First-principles data

r2SCAN meta-GGA predicts that Ba2Ca2Zn (No. 139) has a net magnetization of 0.07 μ_B/atom.
r2SCAN+rVV10 gives the ZnGa2Se4(100) [I-4]/ZnP2(001) [P4_32_12] interface a W_sep of 0.37 J/m^2, a shortest interatomic distance across the interface of 2.35 angstrom and an interface dipole Δ of 0.58 eV.
r2SCAN+rVV10 predicts that Pd3Sc2S6 (No. 217) has a volume per atom of 23.2 A^3/atom.
r2SCAN meta-GGA gives LaAuAl4 (No. 63) a hyperbolic bandwidth of 0.00 eV and an absorptive part ε2 of the interband dielectric function averaged from 800 to 2500 nm of 47.
OFR2 predicts that PtCo7 (No. 187) has a net magnetization of 1.49 μ_B/atom.
HSE06 hybrid DFT predicts that Ti5Si3(0001) film on Si(111) substrate, Co on the Ti site at the interface (sheet concentration of 1.95×10¹⁴ atoms/cm²) (remark: another sort of site lies lower; a nearly equal site gives another shift; an idealized interface; the same calculation in r2SCAN failed its lab check) has a ΔΦBn (doped − undoped) of -0.10 eV.
r2SCAN+rVV10 gives KSmS2 (No. 166) an rms vibrational amplitude of potassium in the c direction at 298 K of 0.109 angstrom, a √⟨u_⊥c²⟩ of K at 298 K of 0.125 angstrom, an rms vibrational amplitude of samarium in the c direction at 298 K of 0.097 angstrom, a √⟨u_⊥c²⟩ of Sm at 298 K of 0.081 angstrom, an rms vibrational amplitude of sulfur in the c direction at 298 K of 0.095 angstrom and a √⟨u_⊥c²⟩ of S at 298 K of 0.091 angstrom.
HSE06 hybrid DFT gives GdScO3 (P63/mmc) a theoretical bandgap of 4.81 eV.
r2SCAN+rVV10 with HSE06 band edges gives the RbTmS2(0001) [R-3m]/BN(110) [F-43m] heterojunction (remark: 4f levels left out) a valence band offset Ev(film) − Ev(substrate) of 3.75 eV and a conduction band offset Ec(film) − Ec(substrate) of 1.14 eV.
r2SCAN meta-GGA predicts that Zr3Nb3Ru10B4 (Amm2) has an electronic density of states at the Fermi level N(EF) of 0.23 per eV per atom.
r2SCAN meta-GGA predicts that T2-MgAl2C2 has a LTC in the direction of easiest heat flow at 300 K from the phonon Boltzmann equation at the r2SCAN level of 21.95 W/m-K.
the study of a defect in HSE06 (with r2SCAN+rVV10's lattice and size correction) predicts that the Se self-interstitial (Se_i) in orthorhombic BiSbSe3 (No. 62) has a HSE06 donor charge transition level below the conduction band minimum of 0.85 eV, a defect acceptor ionization energy EA − EV calculated with HSE06 of 1.28 eV and a deepest defect energy level above the VBM or below the CBM, whichever is closer (DFT-HSE06) of 0.59 eV.
r2SCAN+U gives Ra2CrNpO6 (No. 225) an enthalpy of formation of -3.08 eV/atom.
r2SCAN meta-GGA gives Sc2Pt5Zn (No. 55) an imaginary part of the dielectric constant due to interband transitions at 3 eV of 19 and an imaginary part of the dielectric constant due to interband transitions at 5 eV of 9.1.
r2SCAN+U gives Mg2VO3 (No. 71) a mass density of 4.27 g/cm^3 and an E_hull (compound itself excluded from the hull) of 5 meV atom⁻¹.
r2SCAN+rVV10 predicts that amorphous Si0.66Al0.34O0.92N0.61 (remark: a learned potential made the glass) has an average Z*(Al) of 2.74 e, an average Z*(N) of -2.21 e, an average Z*(O) of -1.86 e and an average Z*(Si) of 3.20 e.
r2SCAN meta-GGA predicts that LiAmSe2 (No. 166) has an Am 6d contribution to N(EF) in states per eV per Am atom of 0.089, an Am 5f contribution to N(EF) in states per eV per Am atom of 1.76 and a Se 4p contribution to N(EF) in states per eV per Se atom of 0.34.
r2SCAN shifted to the HSE06 gap gives Y2WO4(TeO3)2 (No. 15) a static refractive index n(0) of 2.12, a high-frequency dielectric constant of 4.48, a refractive index n (λ = 589 nm) of 2.17, an optical anisotropy Δn in the long-wavelength limit of 0.072, a birefringence at a wavelength of 589 nm of 0.078 and a νd of 28.
MS-PBEl gives CoPS (No. 31) (+2% [100] uniaxial strain) a volume per atom of 13.6 A^3/atom.
revPBE+D3 predicts that zincospiroffite (Zn2Te3O8) (remark: of the electrons alone, at long wavelengths) has an optical index n of 2.12 and a double refraction of 0.288.
r2SCAN+U+rVV10 gives NaCdMnCl5 (No. 15) an occupation n_4d per Cd atom of 10, a cadmium 4d band centre (filled states only, valence band top at zero) of -6.74 eV, an occupation n_3d per Mn atom of 5.2, a manganese 3d band centre (filled states only, valence band top at zero) of -2.29 eV, an occupation n_3p per Cl atom of 5.7 and a chlorine 3p band centre (filled states only, valence band top at zero) of -1.77 eV.
SevenNet-l3i5 (machine-learned potential) gives Ba3InO (Pm-3m) a softest optical mode frequency at q = 0 (negative if unstable) of 41.12 1/cm.
r2SCAN meta-GGA predicts that TbCoC (No. 131) has a bulk modulus K of 137 GPa.
r2SCAN meta-GGA gives MgRh2Ga (No. 123) a volume per atom of 14.1 A^3/atom.
r2SCAN meta-GGA gives the (010) face of Ca2Pt2ZnAl (No. 72) (outermost layer Ca, subsurface Pt) an outward displacement of the outermost Ca atoms relative to the slab centre of -0.03 angstrom.
rVV10 predicts that Sb2Se2Te (No. 160) has a Hill shear modulus of 22.07 GPa, a Hill-averaged Young's modulus of 55.46 GPa, an elastic stiffness c11 of 81.89 GPa, an elastic stiffness c12 of 22.86 GPa and an elastic stiffness c13 of 24.87 GPa.
r2SCAN meta-GGA predicts that ordered Cs2HgP0.5As0.5 (No. 187) has a mass density of 5.441 g/cm^3, an average distance from each atom to its closest neighbor of 3.428 angstrom, a unit cell dimension a of 5.474 angstrom, a unit cell dimension c of 12.21 angstrom and an average distance from the Hg site to its 3 nearest neighbors of 3.161 angstrom.
r2SCAN meta-GGA gives Ni3IrSi2 (No. 26) a single-crystal elastic constant C11 of 365 GPa, a single-crystal elastic constant C12 of 172 GPa, a single-crystal elastic constant C13 of 203 GPa, a single-crystal elastic constant C22 of 369 GPa, a single-crystal elastic constant C23 of 205 GPa and a single-crystal elastic constant C33 of 272 GPa.
r2SCAN meta-GGA gives NiPt (No. 1) a volume dependence of the magnetic moment, ∂ln m/∂ln V of 0.67 and a bulk modulus under hydrostatic loading of 219 GPa.
PBEsol+DMFT gives VB3 (R-3m) (-1.6% uniaxial strain along [1-100]) a largest persistent d-electron local moment in the paramagnet of 0.104 μ_B, a maximum instantaneous local moment of a d shell of 1.756 μ_B and a ratio of the quasiparticle effective mass to the band mass of 1.166.
r2SCAN shifted to the HSE06 gap with spin–orbit coupling gives NaBi(CO3)2 (No. 26) an E_onset (direct absorption, α = 1/μm) of 4.74 eV, a theoretical optical absorption onset relative to Eg of 0.20 eV, an E_onset (direct absorption, α = 10/μm) of 4.95 eV, a direct contribution to the absorption coefficient at 589 nm of 0.00 per μm and a η_max of an ideal 0.5 μm thick solar cell (direct transitions only) of 0.0 %.
r2SCAN meta-GGA gives TiCoRuZn (No. 99) a net magnetization of 0.00 μ_B/atom.